With r2SCAN+U, we obtain for FeSnSbO₆ in P3̄1c, trigonal an energy above the hull (EAH) of 122 meV per atom, a density ρ of 6.37 g/cm³ and an E_form (SOC) of -1.660 eV atom⁻¹.